Computed values

Within PBEsol0, monoclinic Ag2CdSiSe2Te2 in #5 is found to have a volume of the conventional unit cell (16 atoms) of 439.5 Å³. Within PBEsol, rhombohedral BaCa3Ni6Cu2 in #160 is found to have a volume of the conventional unit cell (hexagonal axes) of 564.1 Å³, a number of atoms in the cell of 36 and a volume per atom of 15.67 Å³. rhombohedral LuSbO3 in #148 was studied in PBEsol, where its volume of the conventional unit cell (hexagonal axes, Z = 6) equals 433.6 Å³ and its volume per atom equals 14.45 Å³. Within r2SCAN, tetragonal YZnSbO in #129 is found to have a volume of the conventional unit cell (8 atoms) of 156.3 Å³. Sc2FeRu in P4/mmm was studied in r2SCAN (remark: doubtful), where its volume of the conventional unit cell (Z = 1) equals 66.05 Å³. Within r2SCAN, tetragonal Ta3Fe in #123 is found to have a volume of the conventional unit cell (4 atoms) of 65.10 Å³. Within r²SCAN+rVV10, triclinic C18H34N4O10U in #2 is found to have a volume of the conventional unit cell of 590.9 Å³, a number of formula units Z of 1 and a volume per atom of 8.820 Å³. orthorhombic Sr2RhZn in #38 was studied in PET-MAD-S 1.6 (machine-learned potential), where its volume of the conventional unit cell equals 223.5 Å³ and its number of formula units Z equals 2. Within r2SCAN, tetragonal TbFe4Al8 in #139 is found to have a volume of the conventional unit cell of 380.1 Å³ and a number of atoms in the cell of 26. cubic Y3InN in #221 was studied in PBEsol, where its volume of the conventional unit cell equals 107.8 Å³ and its number of atoms in the cell equals 5. Mn2GaAl2Pb in P4mm was studied in PET-OMat-S (machine-learned potential), where its volume of the conventional unit cell equals 101.9 Å³ and its number of atoms in the cell equals 6. Within HSE06+D3, rhombohedral cadmium(II) chloride in #166 is found to have a volume of the conventional unit cell (hexagonal axes, Z = 3) of 219.3 Å³ and a volume per atom of 24.37 Å³. Within PET-OMAD-S (machine-learned potential), tetragonal YVSe4 in #88 is found to have a volume of the conventional unit cell of 577.8 Å³, a number of atoms in the cell of 24 and a volume per atom of 24.07 Å³. cubic barium zinc tungstate in #225 was studied in LDA+U, where its volume of the conventional unit cell equals 512.0 Å³ and its number of formula units Z equals 4. Within PBEsol, rhombohedral aluminium selenide in #146 is found to have a volume of the conventional unit cell (hexagonal axes) of 729.9 Å³ and a number of formula units Z of 6. vacancy-ordered double perovskite potassium bromoplatinate in #225 was studied in vdW-DF-cx, where its volume of the conventional unit cell equals 1075 Å³ and its number of atoms in the cell equals 36. Li2BaNiO4 in I-42m was studied in r²SCAN+U, where its volume of the conventional unit cell (Z = 2) equals 204.8 Å³ and its volume per atom equals 12.80 Å³. Within revTPSS, antiperovskite Sc3InN in #221 is found to have a volume of the conventional unit cell (5 atoms) of 87.50 Å³. rhombohedral Fe8Al2Si in #166 was studied in r2SCAN, where its volume of the conventional unit cell (hexagonal axes) equals 388.7 Å³ and its number of atoms in the cell equals 33. tetragonal ordered Hf0.5Zr0.5N in #141 was studied in r²SCAN+rVV10, where its volume of the conventional unit cell equals 188.0 Å³, its number of atoms in the cell equals 16 and its volume per atom equals 11.75 Å³. Within SevenNet-l3i5 (machine-learned potential), tetragonal zinc(II) oxide in #87 is found to have a volume of the conventional unit cell (Z = 8) of 235.7 Å³. Within PET-OMat-S (machine-learned potential), MgAgP in F-43m is found to have a volume of the conventional unit cell (Z = 4) of 230.8 Å³. Within r²SCAN0, CrB-type scandium monosilicide is found to have a volume of the conventional unit cell of 143.3 Å³ and a number of formula units Z of 4. tetragonal EuBi2O4Cl in #123 was studied in r2SCAN, where its volume of the conventional unit cell equals 136.7 Å³ and its number of formula units Z equals 1. Within PET-OMAD-S (machine-learned potential), MgCd2Te3 in P3m1 is found to have a volume of the conventional unit cell (6 atoms) of 203.6 Å³. orthorhombic Cu2HgSiTe4 in #42 was studied in PBEsol, where its volume of the conventional unit cell (32 atoms) equals 876.0 Å³. Within PBE, rhombohedral Au4Li in #166 is found to have a volume of the conventional unit cell (hexagonal axes, 15 atoms) of 257.3 Å³. Within r2SCAN, orthorhombic Sr8PbY3Cu8Nb4O32 in #71 is found to have a volume of the conventional unit cell (Z = 2) of 1388 Å³. hexagonal ordered Ni2Si0.25Ge0.75 in #187 was studied in PBE, where its volume of the conventional unit cell equals 140.7 Å³ and its number of atoms in the cell equals 12. Within PBEsol, orthorhombic Al3GaInN5 in #44 is found to have a volume of the conventional unit cell of 189.1 Å³ and a number of formula units Z of 2. orthorhombic HfSi3C2Ge2 in #25 was studied in PET-MAD-S 1.6 (machine-learned potential), where its volume of the conventional unit cell (8 atoms) equals 128.0 Å³ and its volume per atom equals 16.00 Å³. Ba2Cu3Ag in P-6m2 was studied in r2SCAN, where its volume of the conventional unit cell equals 176.6 Å³ and its number of formula units Z equals 1.